[r²SCAN+D3] D022 VAl₃ [I4/mmm, #139]: magnetic moment = 0.00 μB/formula unit
[r²SCAN+rVV10] AgBi [Pmma, #51]: magnetic moment = 0.00 μB/formula unit
[GGA-PBEsol] NaSmNi4Si2 [P-6m2] (remark: another spin order may be lower): magnetic moment = 5.75 μB/formula unit
[r²SCAN] BaBi2Nb2O9 [I4/mmm]: magnetic moment = 0.00 μB/formula unit
[r²SCAN+rVV10] Sc₅Zr₃N₈ [R-3m, #166]: magnetic moment = 0.00 μB/formula unit
[r²SCAN] Hf₂Si [I4/mcm, #140]: magnetic moment = 0.00 μB/formula unit
[HSE] Na₂CaNb₄O₈ [Cmce, #64]: magnetic moment = 0.00 μB/formula unit
[HSE] MnGe₃O₈ [Cmmm, #65]: magnetic moment = 0.00 μB/formula unit
[r²SCAN] PdCu₄ [P4₂/m, #84]: magnetic moment = 0.00 μB/formula unit
[r²SCAN] Li₃ScNi₂ [P4/mmm, #123] (remark: the magnetic order is undecided): magnetic moment = 0.4 μB/formula unit
[r²SCAN] BaCa₂RuO₅ [Immm, #71]: magnetic moment = 0.00 μB/formula unit
[r²SCAN] InAl₃N₄ [Pm, #6]: magnetic moment = 0.00 μB/formula unit